Calculated properties

According to r2SCAN+U, CdV2O(PO4)2 (Pnma, #62) has an E_above_hull of 0.0 meV atom⁻¹ and a crystallographic density D_x of 4.24 g/cc. At the r2SCAN level, La3Zn2In3 (Cmcm) shows a modulus of elasticity in shear of 35.2 GPa, a Young's modulus of elasticity of 86.9 GPa, a Poisson's ratio ν of 0.23, a crystallographic density D_x of 6.82 g/cc, a bulk modulus (K) of 54.1 GPa and an elastic anisotropy index Aᵁ of 0.21. At the Boltzmann equation in r2SCAN, with O's mass set to 32 level, TmHO (F-43m) (temperature: 300, mass of: O, mass: 32.0) shows a κ_l,avg (300 K, BTE, r2SCAN, mass of one element modified) of 25.31 W/(m·K), a r2SCAN Boltzmann-transport lattice thermal conductivity κ_l along the best-conducting direction at 300 K after mass substitution on one element of 25.31 W/(m·K), a minimum over directions of the lattice thermal conductivity κ_l at 300 K from r2SCAN Boltzmann transport with mass substitution on one element of 25.31 W/(m·K), a ratio of maximum to minimum directional lattice thermal conductivity at 300 K from the Boltzmann transport equation with r2SCAN and an altered atomic mass for one element of 1.00, an isotopically pure average lattice thermal conductivity at 300 K (r2SCAN, BTE, one element's mass changed) of 25.33 W/(m·K) and a mean fractional linewidth ⟨Γ/ω⟩ at T = 300 K from the phonon BTE (r2SCAN, one element assigned a different mass) of 1.05 %. At the HSE06+D3(BJ) level, BiSb3S4Te2 (Cm, #8) (-2% strain applied along the [010] axis) shows a theoretical electronic band gap of 0.92 eV. At the r2SCAN+U level, Mg2NiTa2O8 (C2/c, #15) (remark: the magnetic order is undecided) shows a magnetic moment of 0.15 μ_B/atom. According to r2SCAN, CuAgIn2S2Se2 (P1, #1) has a lowest optical phonon frequency at Γ (imaginary shown as negative) of 43.01 1/cm. According to r2SCAN, LiGdP2S6 (P-1, #2) has an electron DOS mass m_de of 19 m0, an effective density of states in the conduction band at 300 K of 2.1e+21 per cm³, an energy offset of the next same-spin conduction band of 0.00 eV, an absolute energy difference between the majority- and minority-spin conduction band edges of 0.17 eV, a m_h of 2.2 m0 and a density-of-states mass m_d* for holes of 1.9 m0. According to r2SCAN, In5P4As (I-4m2, #119) has a lowest optical phonon frequency at Γ (imaginary shown as negative) of 49.46 1/cm, a directionally averaged lattice thermal conductivity κ_L at 300 K of 35.37 W/(m·K), a κ_L (⊥ c, 300 K) of 39.10 W/(m·K) and a κ_l,avg (300 K, no isotope scattering) of 35.51 W/(m·K).